Simulation summary

## tetragonal ScRbF2Br2 [No. 123]
DFT (LDA) results
cell volume V: 141.1 Å³
number of formula units Z: 1
volume per atom: 23.52 Å³

## tetragonal ordered Ba0.5Sr0.5TiO3 [No. 123]
DFT-PBE results
cell volume V (10 atoms): 126.8 Å³

## ilmenite (ferrous titanate)
vdW-DF2 results
cell volume V (hexagonal axes): 334.2 Å³
number of atoms in the cell: 30

## B3 aluminium phosphide
BLYP results
cell volume V: 172.1 Å³
number of formula units Z: 4
volume per atom: 21.51 Å³

## Ca2Au3 [Immm]
DFT-r2SCAN results
cell volume V: 231.0 Å³
number of formula units Z: 2

## monoclinic HfLi2Ca2Se5 [No. 12]
DFT-r2SCAN results
cell volume V: 453.3 Å³
number of formula units Z: 2

## rhombohedral RhNaTe2 [No. 166]
PET-MAD-S 1.6 (machine-learned potential) results
cell volume V (hexagonal axes, Z = 3): 300.9 Å³

## InAl3P2As2 [Cmm2]
GFN1-xTB (tight binding) results
cell volume V: 360.8 Å³
number of formula units Z: 2
volume per atom: 22.55 Å³